Simulation summary

With GGA-PBEsol, we obtain for MnBO3 (space group R-3, no. 148) a magnetic moment of 1.0 μB/formula unit.
Calculations on CrZrCN (space group P4/mmm) with LDA (remark: another spin order may be lower) yield a total spin moment of 1.82 μB per formula unit.